Calculated properties

- GdRuSi in P4/nmm, 99Ru Mössbauer spectrum: DFT (r2SCAN) isomer shift against Ru metal (Ru) -0.25 mm/s, quadrupole coupling (Ru) 0.59 mm/s, field gradient Vzz (Ru) 7.62 ×10²¹ V/m², field gradient's asymmetry (Ru) 0.00